Compound & Symmetry & Theory & Result \\
\hline
Y3BiSb2 & P-3m1 & r2SCAN+rVV10 & field gradient Vzz (Bi) 0.58 ×10²¹ V/m²; field gradient's asymmetry (Bi) 0.00; quadrupole coupling size (Bi) 5.90 MHz; highest NQR line (Bi) 0.983 MHz; field gradient Vzz (Sb) -0.26 ×10²¹ V/m²; field gradient's asymmetry (Sb) 0.00 \\
ordered AuIn$_{1.5}$Al$_{0.5}$ & P-4m2 & DFT-r2SCAN & field gradient Vzz (Al) 0.22 ×10²¹ V/m²; field gradient's asymmetry (Al) 0.00; quadrupole coupling size (Al) 0.780 MHz; highest NQR line (Al) 0.234 MHz \\
Y$_{8}$GeP$_{3}$Te$_{3}$ & R-3m & r2SCAN+rVV10 & field gradient Vzz (Te) -4.31 ×10²¹ V/m²; field gradient's asymmetry (Te) 0.25 \\
Mg8PdAu2 & Immm & DFT-r2SCAN & field gradient Vzz (Pd) -3.31 ×10²¹ V/m²; field gradient's asymmetry (Pd) 0.87; quadrupole coupling size (Pd) 52.8 MHz; highest NQR line (Pd) 14.3 MHz \\
WMo & P4/nmm & DFT-r2SCAN & field gradient Vzz (W) -1.87 ×10²¹ V/m²; field gradient's asymmetry (W) 0.00; field gradient Vzz (Mo) 0.85 ×10²¹ V/m²; field gradient's asymmetry (Mo) 0.00; quadrupole coupling size (Mo) 0.450 MHz; highest NQR line (Mo) 0.135 MHz \\
LaCuSi & P-6m2 & DFT-r2SCAN & field gradient Vzz (La) -9.11 ×10²¹ V/m²; field gradient's asymmetry (La) 0.00; quadrupole coupling size (La) 45.4 MHz; highest NQR line (La) 9.72 MHz; field gradient Vzz (Cu) 9.83 ×10²¹ V/m²; field gradient's asymmetry (Cu) 0.00 \\
YZr$_{5}$N$_{4}$ & C2/m & DFT-r2SCAN & field gradient Vzz (Y) -4.73 ×10²¹ V/m²; field gradient's asymmetry (Y) 0.51 \\
MgCdZn$_{2}$Te$_{4}$ & I-42m & r2SCAN+rVV10 & field gradient Vzz (Zn) 0.76 ×10²¹ V/m²; field gradient's asymmetry (Zn) 0.00; quadrupole coupling size (Zn) 2.26 MHz; highest NQR line (Zn) 0.677 MHz; field gradient Vzz (Te) -12.7 ×10²¹ V/m²; field gradient's asymmetry (Te) 0.30 \\
CoPtZn2 & P4/mmm & DFT-r2SCAN & field gradient Vzz (Co) -4.21 ×10²¹ V/m²; quadrupole coupling size (Co) 42.8 MHz; highest NQR line (Co) 9.15 MHz; field gradient Vzz (Zn) -2.75 ×10²¹ V/m²; field gradient's asymmetry (Zn) 0.75 \\
Ti$_{3}$NbIn$_{2}$ & P4/mmm & DFT-r2SCAN & field gradient Vzz (Nb) 9.13 ×10²¹ V/m²; field gradient's asymmetry (Nb) 0.00; quadrupole coupling size (Nb) 70.7 MHz; highest NQR line (Nb) 11.8 MHz; field gradient Vzz (In) -8.07 ×10²¹ V/m²; field gradient's asymmetry (In) 0.00 \\
Zr6PtSi2 & P-62m & DFT-r2SCAN & field gradient Vzz (Si) 2.01 ×10²¹ V/m²; field gradient's asymmetry (Si) 0.00 \\
Eu$_{2}$NiMnO$_{6}$ & P2$_{1}$/c & r2SCAN+U & field gradient Vzz (Ni) -0.96 ×10²¹ V/m²; field gradient's asymmetry (Ni) 0.76; quadrupole coupling size (Ni) 3.78 MHz; highest NQR line (Ni) 2.06 MHz; field gradient Vzz (Mn) -0.59 ×10²¹ V/m²; field gradient's asymmetry (Mn) 0.75 \\
SrCu6Sb4 & P-6 & DFT-r2SCAN & field gradient Vzz (Sr) -0.71 ×10²¹ V/m²; field gradient's asymmetry (Sr) 0.00; quadrupole coupling size (Sr) 5.24 MHz; highest NQR line (Sr) 0.874 MHz \\
Mn$_{3}$NiRh$_{4}$ & Pmmm & DFT-r2SCAN & field gradient Vzz (Ni) -0.66 ×10²¹ V/m²; field gradient's asymmetry (Ni) 0.87; quadrupole coupling size (Ni) 2.59 MHz; highest NQR line (Ni) 1.45 MHz \\
phoenicochroite (lead chromate oxide) & - & DFT-r2SCAN & field gradient Vzz (Cr) -1.19 ×10²¹ V/m²; field gradient's asymmetry (Cr) 0.41; quadrupole coupling size (Cr) 4.32 MHz; highest NQR line (Cr) 2.22 MHz \\
SrAlSi$_{5}$O$_{2}$N$_{7}$ & P1 & DFT-r2SCAN & field gradient Vzz (Sr) -4.14 ×10²¹ V/m²; field gradient's asymmetry (Sr) 0.67; quadrupole coupling size (Sr) 30.6 MHz; highest NQR line (Sr) 4.91 MHz; field gradient Vzz (Al) 0.74 ×10²¹ V/m²; field gradient's asymmetry (Al) 0.41 \\